{"formula": "HfZrO4", "sg": "Pmmn", "xc": "revPBE", "volume of the unit cell (12 atoms) [Å³]": 140.2, "volume per atom [Å³]": 11.69}
{"formula": "tetragonal AgBiOSe", "sg": "P4/nmm, tetragonal", "xc": "HSE06", "volume of the conventional unit cell (8 atoms) [Å³]": 151.7}
{"formula": "Ti3Mo2Tc2", "sg": "I4/mmm", "xc": "r2SCAN", "volume of the unit cell (14 atoms) [Å³]": 212.4}
{"formula": "L12 HfPt3", "xc": "r2SCAN", "volume of the conventional unit cell [Å³]": 64.12, "number of formula units Z": 1, "volume per atom [Å³]": 16.03}
{"formula": "rhombohedral Hg7Mn3F20", "sg": "R-3m, rhombohedral", "xc": "r²SCAN+U", "unit cell volume (hexagonal axes, Z = 3) [Å³]": 1211}
{"formula": "cubic Fe2Pd6B", "sg": "Fm-3m, cubic", "xc": "r2SCAN", "unit cell volume [Å³]": 502.6, "number of atoms in the cell": 36, "volume per atom [Å³]": 13.96}
{"formula": "monoclinic Ta2W2Mo", "sg": "C2/m, monoclinic", "xc": "HSE06", "volume of the unit cell [Å³]": 164.7, "number of atoms in the cell": 10}
{"formula": "trigonal Pt2Al3", "sg": "P-3m1, trigonal", "xc": "r2SCAN", "unit cell volume (Z = 1) [Å³]": 79.70, "volume per atom [Å³]": 15.94}
{"formula": "orthorhombic Co2WSi2", "sg": "Fmmm, orthorhombic", "xc": "SevenNet-l3i5 (machine-learned potential)", "unit cell volume (Z = 4) [Å³]": 247.2}
{"formula": "UAu2Sn", "sg": "R-3m", "xc": "CHGNet 0.3.0 (machine-learned potential)", "cell volume V (hexagonal axes) [Å³]": 268.5, "number of formula units Z": 3}
{"formula": "cubic MgTiIrZn", "sg": "F-43m, cubic", "xc": "PET-OMAD-S (machine-learned potential)", "cell volume V (Z = 4) [Å³]": 237.5, "volume per atom [Å³]": 14.84}
{"formula": "rhombohedral AlGaO3", "sg": "R-3, rhombohedral", "xc": "PET-OMat-S (machine-learned potential)", "cell volume V (hexagonal axes, 30 atoms) [Å³]": 282.3, "volume per atom [Å³]": 9.411}
{"formula": "monoclinic Gd13Bi3O24", "sg": "Pm, monoclinic", "xc": "r2SCAN", "cell volume V [Å³]": 579.2, "number of atoms in the cell": 40}
{"formula": "orthorhombic TiMoN2", "sg": "Pmm2, orthorhombic", "xc": "vdW-DF-cx", "unit cell volume (4 atoms) [Å³]": 38.93}
{"formula": "rhombohedral ScInGaAlSe6", "sg": "R3, rhombohedral", "xc": "SevenNet-0+D3(BJ) (machine-learned potential)", "cell volume V (hexagonal axes, Z = 3) [Å³]": 688.1}
{"formula": "tetragonal Na2CdGeS4", "sg": "I-4, tetragonal", "xc": "HSE06", "volume of the conventional unit cell (Z = 2) [Å³]": 403.7, "volume per atom [Å³]": 25.23}